Computed values

We ran r²SCAN on CeRh3 (Pm-3m, no. 221) and found that its electron–phonon coupling constant λ is 0.32, its relative contribution of the three lowest phonon branches to λ is 34 %, its superconducting transition temperature is 0.00 K, its Tc (anisotropic) is 0.12 K, its phonon-enhanced Sommerfeld coefficient is 9.8 mJ/(K² mol of formula units) and its D(EF) including both spins is 0.78 per eV per atom. Experiment gives it a Sommerfeld coefficient of 14 mJ/(mol K²) (extrapolated from above 6.5 K).
We ran r²SCAN on Ce3Y5N8 (R-3m, no. 166) and found that its distance to the convex hull is 15 meV/atom, its cohesive energy per atom is 6.27 eV atom⁻¹, its density of states at the Fermi energy is 0.39 per eV per atom, its Sommerfeld constant without mass enhancement is 14.7 mJ/(mol K²) and its mass per unit volume is 6.63 g cm⁻³.
When NbNi4Au (F-43m, no. 216) is calculated with r²SCAN, the distance to the convex hull is 0.0 meV/atom, the cohesive energy per atom is 4.97 eV atom⁻¹, the density of states at the Fermi energy is 0.60 per eV per atom, the Sommerfeld constant without mass enhancement is 8.46 mJ/(mol K²), the mass per unit volume is 11.68 g cm⁻³ and the formation energy with SOC is -0.235 eV atom⁻¹.
When Ba6As2NSe (P2_1/c, no. 14) is calculated with r2SCAN+rVV10, the distance to the convex hull is 73 meV/atom, the cohesive energy per atom is 3.98 eV atom⁻¹, the density of states at the Fermi energy is 0.26 per eV per atom, the Sommerfeld constant without mass enhancement is 6.1 mJ/(mol K²) and the mass per unit volume is 5.05 g cm⁻³.
We ran r²SCAN on SrAu4Sn12 (Im-3, no. 204) and found that its distance to the convex hull is 15 meV/atom, its cohesive energy per atom is 3.40 eV atom⁻¹, its density of states at the Fermi energy is 0.35 per eV per atom, its Sommerfeld constant without mass enhancement is 14.1 mJ/(mol K²), its mass per unit volume is 8.52 g cm⁻³ and its formation energy with SOC is -0.206 eV atom⁻¹.
We ran r2SCAN, harmonic, at constant volume on Li2CuVSe2S2 (Cmm2, no. 35) and found that its Cv (r2SCAN, harmonic, T = 298 K) is 176.0 J/(mol K).
We ran PBEsol+DMFT on Lu3Fe2Co6Ni (R-3m, no. 166) and found that its γel is 145.2 mJ/(mol K²).
When amorphous 68.2HfO2–17.6Ta2O5–14.1SiO2 (mol%) is calculated with r2SCAN+rVV10 (remark: a learned potential made the glass), the vibrational entropy (300 K) is 2.36 k_B per atom and the zero-point vibrational energy is 73.4 meV/atom.
We ran PET-OMAD-S (machine-learned potential) on BaNbNO2 (P4mm, no. 99) and found that its lowest Γ-point phonon frequency excluding acoustic modes (imaginary reported as negative) is 129.5 cm^-1, its average linear CTE at room temperature is 9.580 ×10⁻⁶ K⁻¹, its mean Gruneisen parameter ⟨γ⟩ (300 K) is 1.205, its heat capacity at room temperature under constant pressure is 102.30 J/(mol K) and its S(298.15 K) is 116.50 J/(mol K).
We ran PBEsol+DMFT on Cu3AlS4 (I-42m, no. 121) and found that its γel is 15.792 mJ/(mol K²).
When Ir2CoNi (C2/m, no. 12) (+0.75% uniaxial strain parallel to [100]) is calculated with PBEsol+DMFT, the γel is 33.940 mJ/(mol K²).
When ScNbCo2 (P4/mmm, no. 123) is calculated with r²SCAN, the distance to the convex hull is 0.0 meV/atom, the cohesive energy per atom is 5.21 eV atom⁻¹, the density of states at the Fermi energy is 0.53 per eV per atom, the Sommerfeld constant without mass enhancement is 4.96 mJ/(mol K²) and the mass per unit volume is 7.01 g cm⁻³.